Compound; Symmetry; Theory; Result
PdTe2; P-3m1; vdW-DF-cx; "volume of the unit cell 72.42 Å³; number of atoms in the cell 3"
U3CsO9; P6/mmm; r2SCAN; "cell volume V 233.2 Å³; number of formula units Z 1; volume per atom 17.94 Å³"
Ca4H2F2Br3Cl; Fmm2; rVV10; "unit cell volume 928.6 Å³; number of formula units Z 4"
Sn8Pd5; Pm-3m; r2SCAN; "volume of the unit cell 280.0 Å³; number of atoms in the cell 13"
WLiN2Cl4; I-4; r2SCAN+U+rVV10; "conventional cell volume 332.6 Å³; number of formula units Z 2"
SnPS3; R-3; r2SCAN+rVV10; "unit cell volume (hexagonal axes) 722.0 Å³; number of formula units Z 6; volume per atom 24.07 Å³"
GaYO3; Pm-3m; MACE-MPA-0 (machine-learned potential); "unit cell volume (Z = 1) 56.69 Å³; volume per atom 11.34 Å³"
Hf2BiNaO6; R3; LDA; "unit cell volume (hexagonal axes) 385.0 Å³; number of formula units Z 3; volume per atom 12.83 Å³"